compound; symmetry; functional; result
Tl3VSe4; I-43m; r²SCAN+rVV10; centroid of the occupied Se 4p PDOS (E_VBM = 0) -1.59 eV
C17H12Br2S5; P-1, no. 2; r²SCAN+rVV10; centroid of the occupied Br 4p PDOS (E_VBM = 0) -3.02 eV
RbCuPu2Se4; Cmcm, no. 63; r²SCAN+rVV10; "centroid of the occupied Pu 5f PDOS (E_VBM = 0) -0.89 eV; electron occupation of the 4p subshell per selenium atom 4.6; centroid of the occupied Se 4p PDOS (E_VBM = 0) -3.00 eV"
RbLuSe2; P63/mmc, no. 194; r²SCAN+rVV10; centroid of the occupied Se 4p PDOS (E_VBM = 0) -1.71 eV
BaLaMnTe4; P21/m, no. 11; r²SCAN+rVV10; "centroid of the occupied Mn 3d PDOS (E_VBM = 0) -3.37 eV; electron occupation of the 5s subshell per tellurium atom 1.8; centroid of the occupied Te 5s PDOS (E_VBM = 0) -10.85 eV; electron occupation of the 5p subshell per tellurium atom 4.8; centroid of the occupied Te 5p PDOS (E_VBM = 0) -2.43 eV"
CaSn4Te5; Immm, no. 71; r²SCAN+rVV10; centroid of the occupied Te 5p PDOS (E_VBM = 0) -2.98 eV
NaZn2GaBr6; C2/c; r²SCAN+rVV10; centroid of the occupied Br 4p PDOS (E_VBM = 0) -2.64 eV
GaSb; P42/mnm; r²SCAN+rVV10; centroid of the occupied Sb 5p PDOS (E_VBM = 0) -2.97 eV